Simulation summary

Within DFT-r2SCAN, Sc5NbN6 (C2/m) is found to have a R(450 nm) of 21 %, a R(550 nm) of 12 %, a R(633 nm) of 10 % and a R(650 nm) of 13 %. Rh₅IrAl₆ (Cmmm) was studied in DFT-r2SCAN, where its modulus of rigidity (G) equals 114 GPa, its Young's modulus equals 292 GPa, its negative ratio of transverse to axial strain equals 0.28, its crystallographic density D_x equals 9.08 g/cm3, its B equals 221 GPa and its Ranganathan–Ostoja-Starzewski anisotropy index equals 0.07.